DFT results

Compound	Symmetry	Case	Theory	Remark	Result
Pd5Ge	C2/m	-	r²SCAN	-	shortest Pd–Ge bond length 2.48 angstrom
K2Co2PaO6	#1	-	r2SCAN+U	-	density of states effective mass for electrons 11 m_e; conduction band effective density of states N_c at 300 K 9.3e+20 per cm³; CB1–CB2 separation within the CBM spin channel 0.01 eV; separation between E_c↑ and E_c↓ 1.37 eV; m_h 5.3 m_e; density-of-states mass m_d* for holes 5.9 m_e
CsAcS2	#166	-	HSE	-	calculated smallest direct band-gap energy E_g,dir 3.68 eV; calculated E_g^SOC 3.50 eV; calculated smallest same-k valence-to-conduction gap with SOC 3.52 eV
tetragonal silver aluminum selenide (110)/tetragonal AlInP2(100) [zincblende (110)] heterostructure, fit 2	-	-	r2SCAN+rVV10 with HSE06 band edges	this method missed its lab check	band offset VBM(AgAlSe2) − VBM(AlInP2) -0.35 eV; band offset CBM(AgAlSe2) − CBM(AlInP2) -0.23 eV
Ti2SiC MAX phase	-	-	r²SCAN	-	calculated energy band gap 0.00 eV
Y6GaAs2	#189	-	r2SCAN+rVV10	-	incompressibility 69 GPa
Rb3NaPb2F9	#164	-	r²SCAN	-	calculated energy band gap 0.00 eV
Sr2VWO6	C2/m	-	r2SCAN+U	-	magnetic moment 0.00 μB per atom
LaRhAuGa2	#129	-	r²SCAN	-	gold 5d occupation number per atom 9.6; occupied Au 5d band centre relative to E_F -4.96 eV; gallium 4s occupation number per atom 1.2; occupied Ga 4s band centre relative to E_F -6.63 eV; gallium 4p occupation number per atom 2.1; occupied Ga 4p band centre relative to E_F -2.88 eV
MgHg2Zn2Te5	#44	-	HSE	-	minimum optical phonon frequency ω_min at the Γ point (imaginary modes negative) 21.69 cm-1
Ni2PdPt	#47	-	r2SCAN + SOC	-	orbital magnetic moment of palladium with spins along c 0.033 μ_B; orbital contribution to the Pt magnetic moment with spins oriented along the a axis 0.136 μ_B
Ba6RhN2Br3	#12	-	r2SCAN+rVV10	-	shortest Ba–N bond length 2.79 angstrom; shortest Ba–Rh bond length 2.99 angstrom; shortest Ba–Br bond length 3.34 angstrom
Sm2(CN2)3	#12	-	r²SCAN	-	frequency of the strongest IR mode 2086 cm-1; absolute infrared intensity of the most intense band 12372 km/mol; ΣI_IR 16265 km/mol; maximum polar-mode LO frequency ω_LO 2249 cm-1
K2PbCr2O8	R-3m	holes	HSE06 + SOC	The holes are so heavy that they may hop rather than move in bands, which the calculation assumes	absolute Seebeck coefficient S(T = 600 K) at doping level N = 1e+18 cm⁻³ 819 μV K⁻¹; absolute Seebeck coefficient S(T = 600 K) at doping level N = 1e+19 cm⁻³ 620 μV K⁻¹; absolute Seebeck coefficient S(T = 600 K) at doping level N = 1e+20 cm⁻³ 421 μV K⁻¹; absolute Seebeck coefficient S(T = 600 K) at doping level N = 1e+21 cm⁻³ 219 μV K⁻¹
ordered Mg0.75Zn0.25O	#47	(001) plane strained biaxially by +2.4%	HSE	-	calculated energy band gap 4.63 eV
t-ZrO2(001) covered by cubic magnesium aluminate (100)	-	-	r2SCAN+rVV10	-	d_min (film–substrate) 1.81 angstrom
TiPN3	#38	temp. 300 K	r²SCAN	-	median phonon group velocity (heat-carrying modes, κ_max direction) 4.9 km s⁻¹; median heat-carrier lifetime in the most thermally conductive direction 3.0 ps
TaPt	#63	-	MACE-MPA-0 (machine-learned potential)	-	atomic volume 16.8 Å^3/atom
Ba4Nb2O9	#176	substitutional Mo impurity at the Nb site (MoNb)	r2SCAN with HSE06 band edges	further charges may be stable	charge-state transition level (+/0) referenced to the VBM 3.47 eV; charge-state transition level (+/0) under the CBM 1.68 eV; charge-state transition level (0/-) referenced to the VBM 4.08 eV; charge-state transition level (0/-) under the CBM 1.08 eV
Pnnm NiSb2(010) on I41/a SrMoO4(001)	-	-	r2SCAN+rVV10 with HSE06 band edges	this method failed a lab check: a barrier's change between two metals on one substrate	n-SBH 1.67 eV; p-SBH 3.51 eV
Ca3AgAu2	Cmmm	-	r²SCAN	-	average Bader volume of Ca 14.2 Å³; average Bader volume of Ag 31.8 Å³; average Bader volume of Au 34.7 Å³
La2NiCoO6	#148	-	r2SCAN+U	without LO-TO splitting	maximum zone-center phonon frequency (no LO-TO splitting) 584 cm-1
TaNbCAs	#187	-	r²SCAN	-	elastic stiffness C11 361 GPa; elastic stiffness C12 124 GPa; elastic stiffness C13 166 GPa; elastic stiffness C33 391 GPa; elastic stiffness C44 177 GPa
Nb8Zn	#139	-	r²SCAN	-	σ_abs/V for a small spherical nanoparticle in water at λ = 400–700 nm 13 μm²/μm³; σ_abs/V for a small spherical nanoparticle in water at λ = 700–1350 nm 3.1 μm²/μm³
HfTiNbGe	#99	-	PET-MAD-S 1.6 (machine-learned potential)	-	atomic volume 17.8 Å^3/atom
(1 1 0) Co5Ni4 surface	#139	terminated by CoNi2 over 3 Co	r²SCAN	-	outward relaxation of surface Co atoms relative to the slab center -0.02 angstrom; outward relaxation of surface Ni atoms relative to the slab center -0.04 angstrom
SrAlON	#29	temp. 300 K	r²SCAN	-	median phonon mean free path for heat conduction 9.5 nm; median velocity of the phonons responsible for heat conduction 2.9 km s⁻¹; median heat-carrier lifetime 3.9 ps
C6H6N2O2S	#14	-	r2SCAN+rVV10	-	carbon 2p occupation number per atom 2.5; VBM-referenced center of mass of the occupied C 2p partial DOS -5.39 eV; hydrogen 1s occupation number per atom 0.6; VBM-referenced center of mass of the occupied H 1s partial DOS -6.08 eV; oxygen 2p occupation number per atom 4.6; VBM-referenced center of mass of the occupied O 2p partial DOS -3.80 eV
Y5Ru3	#140	-	r²SCAN	-	σ_abs/V for a small spherical nanoparticle in water at λ = 400–700 nm 12 μm²/μm³; σ_abs/V for a small spherical nanoparticle in water at λ = 700–1350 nm 4.5 μm²/μm³
Cs2TiTe2Se	#2	-	r2SCAN+rVV10	-	tellurium 5p occupation number per atom 4.8; VBM-referenced center of mass of the occupied Te 5p partial DOS -1.00 eV; selenium 4p occupation number per atom 4.8; VBM-referenced center of mass of the occupied Se 4p partial DOS -2.43 eV
Sc4Ir2PtZn	#166	-	r²SCAN	-	N(E_F) with SOC 0.41 per eV per atom; cohesive energy with SOC 5.42 eV/atom
CuBe2GaTe4	#121	-	r2SCAN + SOC	The undoped crystal's own electrons and holes change the coefficient by 10 μV/K or more up to 10¹⁸ per cm³ at 900 K, and the second set's often at heavier doping and lower temperature too. Those values hang on the gap, and on giving electrons and holes the same relaxation time. r2SCAN usually makes a gap too narrow. HSE06 gives these bands a gap of 1.37 eV	undoped thermopower at 600 K with ∇T along a 28 μV K⁻¹; undoped thermopower at 900 K with ∇T along a 31 μV K⁻¹; intrinsic S_cc(600 K) -177 μV K⁻¹; intrinsic S_cc(900 K) -102 μV K⁻¹